Calculated properties

We ran r²SCAN on Rb₁₂WO₆ [R-3] and found that its width of the clear window above the lowest plasmon is 2.75 eV, its width of the hyperbolic range of photon energy is 0.00 eV, its chroma C* is 37, its lightness L* is 31, its redness a* is 29 and its yellowness b* is 22. When Sm₈Bi₃O₉ [I-4m2] is calculated with r²SCAN, the width of the clear window above the lowest plasmon is 0.63 eV, the width of the hyperbolic range of photon energy is 1.72 eV, the chroma C* is 41, the lightness L* is 46, the redness a* is 41 and the yellowness b* is -1.